Simulation summary

Crystal	Case	Theory	Surface energy [J/m²]
half-Heusler YPtSb	(100) face, a half-occupied layer of Pt termination above YSb	r2SCAN	1.2